Computed values

## ZrMoO₄ in P2/c, no. 13
r2SCAN results
largest atomic magnetic moment: 1.07 μB
magnetisation μ0M: 0.32 T
energy change from FM to the most stable non-FM ordering: 2 meV per magnetic atom

## CoAl/AlGaN₂ (0001̄) contact
r2SCAN results
interface energy: 1.81 J/m2

## GeS, Al substituting for Ge in a sheet, 1 in 16
HISS results
remark: doubtful
conduction band minimum below the vacuum level: 4.0 eV

## wurtzite ZnS in P6₃mc, no. 186, Fe-on-Zn substitution
HSE06 results
0–0 transition energy for electron capture starting from charge state +1: 2.86 eV
E_rel (e⁻ capture at q = +1): 0.34 eV
avg. phonon energy (e⁻ capture at q = +1): 37 meV
Huang–Rhys factor (lower bound) for electron capture in the +1 charge state: 9.2
classical barrier height Eb for radiationless electron capture at defect charge +1: 4.67 eV
peak emission energy Eem for electron capture at charge +1 (if radiative): 2.52 eV

## AlAs₁₋ₓPₓ (x = 0.5)/GaP heterojunction (substrate: GaP(001))
HSE06 + spin-orbit coupling results
ΔEc (GaP relative to AlAs₀.₅P₀.₅): 0.566 eV
ΔEv (AlAs₀.₅P₀.₅ relative to GaP): -0.199 eV
calculated band gap of AlAs₀.₅P₀.₅: 1.852 eV
calculated band gap of GaP: 2.218 eV

## LaZnAsN in P6₃mc, no. 186
r2SCAN results
calculated VBM–CBM gap: 0.0 eV

## CdCo₃P₈O₂₄ in C2, no. 5
r²SCAN+U results
number of 2p electrons per oxygen atom in filled states: 5.0
VBM-referenced center of mass of the occupied O 2p partial DOS: -3.88 eV

## KSc₃Se₄ in P6₃/mmc, no. 194
isotropic Eliashberg theory in r²SCAN results
Tc (isotropic Migdal–Eliashberg): 2.5 K

## ScZrIrZn in F4̄3m, no. 216
r2SCAN results
number of 3d electrons per zinc atom in filled states: 9.9
EF-referenced center of mass of the occupied Zn 3d partial DOS: -7.60 eV

## MnFe₂Pt₂Ni₅ in P4/mmm, no. 123
BEEF-vdW results
net spin moment: 1.2 Bohr magnetons per atom

## IrAgCuGa in F-43m, on the lattice of IrPdCuGa
MS0 results
calculated VBM–CBM gap: 0.0 eV

## AlSb in P4₂/mnm, no. 136, (100) slab, 7.5 Å film
HISS+SOC results
conduction band minimum below the vacuum level: 4.4 eV
experimental value: AlSb (F-43m): surface electron affinity 3.64 eV

## YCu2ZnGa in Imm2
r2SCAN results
NN Cu–Ga separation: 2.36 Å
NN Cu–Zn separation: 2.41 Å
NN Y–Cu separation: 3.07 Å

## Mn6FeRu in Cmmm
r2SCAN results
Fe-site Vzz: -7.16 ×10²¹ V/m²
Fe quadrupolar asymmetry parameter ηQ: 0.02
Ru-site Vzz: -0.33 ×10²¹ V/m²
Ru quadrupolar asymmetry parameter ηQ: 0.75
absolute value of the nuclear quadrupole coupling constant of ruthenium: 3.67 MHz
highest-frequency Ru NQR line: 1.01 MHz

## CeThN2Te in I4mm
r2SCAN results
energy above hull (E_hull): 5 meV/atom
cohesive energy per atom: 6.29 eV/atom
D_calc: 8.21 g/cm3
formation energy E_f calculated with spin–orbit coupling (SOC): -1.934 eV/atom

## TaRhIrGa in I4̄m2, no. 119
r2SCAN results
number of 4s electrons per gallium atom in filled states: 1.1
EF-referenced center of mass of the occupied Ga 4s partial DOS: -8.23 eV
number of 4p electrons per gallium atom in filled states: 2.4
EF-referenced center of mass of the occupied Ga 4p partial DOS: -4.58 eV

## IrCo2CuGa4 in R-3m
PBEsol results
mean atomic volume: 12 Å3/atom

## Ba₂Cu₂O₅ in Pna2₁, no. 33
r2SCAN results
wavenumber ν̃ of the most intense IR line: 619 cm-1
integrated molar absorption coefficient of the strongest IR band: 892 km/mol
infrared intensity sum: 3841 km/mol
highest longitudinal-optic (LO) polar mode frequency: 683 cm-1

## 6H-perovskite Ba₃ZnSb₂O₉, holes
r²SCAN + spin-orbit coupling results
peak relaxation-time-normalized power factor at 300 K: 22 ×10¹⁰ W/(m K² s)
peak relaxation-time-normalized power factor at 600 K: 32 ×10¹⁰ W/(m K² s)
peak relaxation-time-normalized power factor at 900 K: 34 ×10¹⁰ W/(m K² s)

## CdBe2Se3 in Fdd2, electrons
r²SCAN + spin-orbit coupling results
(S²σ/τ)_max at T = 300 K subject to abs(S) ≥ 100 μV/K: 2.6 ×10¹⁰ W/(m K² s)
(S²σ/τ)_max at T = 600 K subject to abs(S) ≥ 100 μV/K: 12 ×10¹⁰ W/(m K² s)

## FeBrCl₂ in Imma, no. 74
r²SCAN+U+rVV10 results
NN Fe–Br separation: 2.30 Å
NN Fe–Cl separation: 2.38 Å

## CuAu₅ in C2/m, no. 12
r2SCAN results
mean atomic volume: 17 Å3/atom

## Zn₂Sn₂AsP₃ in C2, no. 5, C-on-P substitution, site 2b at 0 0.78 0.5
r²SCAN with HSE06 band edges results
E(0/-1) - E_VBM: 0.02 eV
E_CBM - E(0/-1): 1.37 eV

## P4/nmm TmOI (001)/P3̄m1 CaCd₂P₂ (0001) interface
r²SCAN+rVV10 with HSE06 band edges results
remark: 4f levels left out
ΔEv (TmOI relative to CaCd₂P₂): -2.51 eV
ΔEc (TmOI relative to CaCd₂P₂): -0.111 eV